DFT results

| crystal | space group | method | result |
|---|---|---|---|
| Sc6SbP2Se3 | C2/m, monoclinic | r2SCAN meta-GGA | shortest Sc–P bond length 2.60 Å; shortest Sc–Se bond length 2.69 Å; shortest Sc–Sb bond length 2.81 Å |
| CuV6O15 | P1, triclinic | r2SCAN+U | shortest V–O bond length 1.57 Å; shortest Cu–O bond length 1.85 Å |
| MnIn2SnO6 | R-3, rhombohedral | r2SCAN+U | shortest Sn–O bond length 2.09 Å; shortest In–O bond length 2.11 Å; shortest Mn–O bond length 2.21 Å |
| Tl2Sc2ZrSe6 | C2/m, monoclinic | r2SCAN+rVV10 | shortest Zr–Se bond length 2.69 Å; shortest Sc–Se bond length 2.70 Å; shortest Tl–Se bond length 3.23 Å |
| Y6CoSb2 | P-62m, hexagonal | r2SCAN+rVV10 | shortest Y–Co bond length 2.85 Å; shortest Y–Sb bond length 3.20 Å |
| C10H26Cl2N6NiO8 | P-1, triclinic | r2SCAN+rVV10 | shortest H–O bond length 0.97 Å; shortest N–H bond length 1.01 Å; shortest H–C bond length 1.08 Å; shortest C–O bond length 1.25 Å; shortest N–C bond length 1.33 Å; shortest Ni–O bond length 2.03 Å |
| Ba2Ir3ZnSn4 | P-4m2, tetragonal | r2SCAN meta-GGA | shortest Ir–Sn bond length 2.68 Å; shortest Zn–Sn bond length 2.73 Å; shortest Ba–Ir bond length 3.54 Å |
| C10H10CdI2N10 | P-1, triclinic | r2SCAN+rVV10 | shortest N–H bond length 1.01 Å; shortest C–H bond length 1.08 Å; shortest C–N bond length 1.32 Å; N–N nearest-neighbor distance 1.36 Å; shortest Cd–N bond length 2.25 Å; shortest Cd–I bond length 2.73 Å |
| quadruple perovskite SmCu3Fe4O12 | - | r2SCAN+U | shortest Cu–O bond length 1.86 Å; shortest Fe–O bond length 2.00 Å; shortest Sm–O bond length 2.60 Å |
| C18H11O7PRe2 | P-1, triclinic | r2SCAN+rVV10 | shortest H–C bond length 1.08 Å; shortest C–O bond length 1.15 Å; C–C nearest-neighbor distance 1.39 Å; shortest C–P bond length 1.79 Å; shortest Re–C bond length 1.91 Å |
| Cs3MgSn2Cl9 | P-3m1, trigonal | r2SCAN+rVV10 | shortest Mg–Cl bond length 2.50 Å; shortest Sn–Cl bond length 2.75 Å; shortest Cs–Cl bond length 3.76 Å |
| N2S3O | Cc, monoclinic | r2SCAN+rVV10 | shortest S–O bond length 1.48 Å; shortest N–S bond length 1.56 Å |